First-principles data

formula; symmetry; system; method; remark; relative energy taking the Pmm2 atomic ordering with 44% unlike-species pairs as zero [meV per atom]
orthorhombic AlGaNAs; Pmm2; Pmm2 chemical order, 22% hetero-pairs; SCAN; doubtful: it includes the strain energy of another functional's geometry; 2.529